Compound	Space group	Method	Result
spinel LiTi2O4	Fd-3m	r²SCAN	volume of the conventional unit cell 590.2 Å³; number of formula units Z 8
Re3Co	P63/mmc	r²SCAN	unit cell volume (Z = 2) 108.3 Å³; volume per atom 13.54 Å³
VPtSSe3	P3m1	PBEsol+D3(BJ)-ATM	unit cell volume 110.7 Å³; number of atoms in the cell 6; volume per atom 18.45 Å³
ordered Zr₁.₅Ti₀.₅CGe	P3m1, trigonal	HISS+SOC	unit-cell volume (8 atoms) 123.6 Å³
ordered Mg₀.₂Zn₀.₈O	Cmc2₁, orthorhombic	r²SCAN	volume of the unit cell (40 atoms) 472.4 Å³; volume per atom 11.81 Å³
Ir₂Mg₃Pd	Cmmm, orthorhombic	SevenNet-0 (machine-learned potential)	unit cell volume (Z = 2) 185.4 Å³
CuAlCr2Te6	R3	MACE-MPA-0 (machine-learned potential)	cell volume (hexagonal axes, 30 atoms) 761.7 Å³; volume per atom 25.39 Å³
CGe₄SiSn₂	Pm, monoclinic	N12	cell volume V (8 atoms) 174.3 Å³; volume per atom 21.79 Å³
Pt₂Si₂Y	P4/nmm, tetragonal	r²SCAN	volume of the conventional unit cell 171.3 Å³; number of atoms in the cell 10
HfPdSi	Pnma, orthorhombic	GGA-PBE	cell volume V 196.0 Å³; number of atoms in the cell 12
C₄TiZr₄	I4/m, tetragonal	PET-OMAD-S (machine-learned potential)	unit cell volume (18 atoms) 245.0 Å³; volume per atom 13.61 Å³
RbScF2Cl2	P4/mmm	r2SCAN+D3(BJ)	conventional cell volume 137.7 Å³; number of atoms in the cell 6
Fe4C2AsSe	P-6m2	r2SCAN+rVV10	unit cell volume 90.50 Å³; number of atoms in the cell 8; volume per atom 11.31 Å³
CdGaLa₂	Amm2, orthorhombic	RPBE	cell volume 245.3 Å³; number of formula units Z 2; volume per atom 30.66 Å³
Cd₄Cr₆O₁₃	I4̄3m, cubic	PBE+U	conventional cell volume (Z = 2) 753.0 Å³
HfSiTi	P6̄2m, hexagonal	PET-OMat-S (machine-learned potential)	unit cell volume 155.5 Å³; number of formula units Z 3
BiSn	I4̄m2, tetragonal	r²SCAN	cell volume (4 atoms) 123.5 Å³
Mn₆Ni₅Pt	P2/m, monoclinic	PET-OMat-S (machine-learned potential)	volume of the unit cell (Z = 1) 154.0 Å³
CeIr3	R-3m	GGA-PBE	unit cell volume (hexagonal axes) 651.2 Å³; number of formula units Z 9
Ge₂S₃Te	C2, monoclinic	AM05	volume of the conventional unit cell 334.4 Å³; number of formula units Z 2
AuCHf₂Ti	P4/mmm, tetragonal	r²SCAN	cell volume 82.45 Å³; number of atoms in the cell 5
matlockite-type BrFPb	-	r2SCAN+rVV10	unit cell volume (6 atoms) 131.4 Å³
Cu₅Pd₆Ti	Cmmm, orthorhombic	r²SCAN	cell volume 324.2 Å³; number of formula units Z 2
Cs₂I₆W	Fm3̄m, cubic	r²SCAN	unit-cell volume 1542 Å³; number of atoms in the cell 36
AlInMgSb₄Sn	P222, orthorhombic	r2SCAN+rVV10	unit cell volume (Z = 1) 263.5 Å³
Ta₂Te₆Zr	P3̄1m, trigonal	r2SCAN+D4	unit cell volume 258.3 Å³; number of formula units Z 1
L11 CuPt	-	GGA-PBEsol	conventional cell volume (hexagonal axes) 80.44 Å³; number of atoms in the cell 6
CaVO3	C2/c	r2SCAN+U	unit cell volume 215.2 Å³; number of atoms in the cell 20
AgSSbSe₂	Cmc2₁, orthorhombic	mBEEF	cell volume 498.9 Å³; number of formula units Z 4; volume per atom 24.94 Å³
Si3P4	P63/m	GGA-PBE	cell volume 306.4 Å³; number of formula units Z 2
RhTa	P2/m, monoclinic	r²SCAN	unit cell volume (Z = 3) 94.08 Å³
Cu₂I₄Zn	I4̄2m, tetragonal	GGA-PBEsol	volume of the unit cell (14 atoms) 417.5 Å³